DFT results

Meep, on r2SCAN with the gap of HSE06 predicts that La3InO6 (Cmc21) has an extinction ratio of the wire-grid polarizer at 193 nm of 15.1 dB and a WGP transmittance T at λ = 193 nm of 37 %.